cubic diamond (C) by r²SCAN => strongest Raman line 1324 cm-1, strongest Raman line percent of area 100, strongest Raman line efficiency 910 ×10⁻⁹ per cm per sr, total Raman efficiency 910 ×10⁻⁹ per cm per sr, mean electronic permittivity 5.78 [observed: electronic permittivity = 5.7 (diamond, square of refractive index)]
tetragonal Mg3Pt12Sb [#123] by r²SCAN => energy of formation -0.53 eV per atom